First-principles data

- TaCoHg2O6 (R-3): r2SCAN meta-GGA ρ_calc 10.94 g/cm^3, decomposition energy (negative if stable) 125 meV atom⁻¹, cohesive energy Ec 4.54 eV per atom
- Nb4ErC5 (R-3m): DFT (PBEsol) ρ_calc 8.56 g/cm^3, total density of states (TDOS) at EF 0.32 per eV per atom
- kyanite-type Al2GeO5 (P-1): r2SCAN meta-GGA ρ_calc 4.43 g/cm^3, decomposition energy (negative if stable) -12 meV atom⁻¹, cohesive energy Ec 5.92 eV per atom
- GeBrCl (Pmn21): optB88-vdW ρ_calc 3.70 g/cm^3
- CsAuHg (Imm2): r2SCAN meta-GGA ρ_calc 9.05 g/cm^3, cohesive energy Ec 1.78 eV per atom
- PdLi2Si3 (P63/mmc): r2SCAN meta-GGA ρ_calc 3.91 g/cm^3, decomposition energy (negative if stable) -20 meV atom⁻¹, cohesive energy Ec 3.93 eV per atom, total density of states (TDOS) at EF 0.11 per eV per atom
- VCr2B2C (Cmmm), no spin: r2SCAN meta-GGA ρ_calc 6.10 g/cm^3, cohesive energy Ec 5.75 eV per atom, total density of states (TDOS) at EF 0.462 per eV per atom
- MnWB2 (I41md): r2SCAN meta-GGA ρ_calc 11.39 g/cm^3, cohesive energy Ec 6.31 eV per atom, total density of states (TDOS) at EF 0.322 per eV per atom
- Hf5Ba5Ge2S19 (P21): r2SCAN+rVV10 ρ_calc 5.23 g/cm^3, cohesive energy Ec 5.39 eV per atom
- ZrTi2C3 (I4/mmm): DFT (PBEsol) ρ_calc 5.634 g/cm^3, avg. NN distance rNN 2.137 Å, lattice parameter a 3.148 Å, unit-cell parameter c 13.26 Å, average distance from the Ti site to its 6 nearest neighbors 2.209 Å
- LaRu2Ga2B (P4/mmm): r2SCAN+rVV10 ρ_calc 8.31 g/cm^3, decomposition energy (negative if stable) -116 meV atom⁻¹, cohesive energy Ec 5.68 eV per atom, total density of states (TDOS) at EF 0.24 per eV per atom
- LuOCl (R-3m): r2SCAN+rVV10 ρ_calc 6.93 g/cm^3, decomposition energy (negative if stable) -106 meV atom⁻¹, cohesive energy Ec 6.37 eV per atom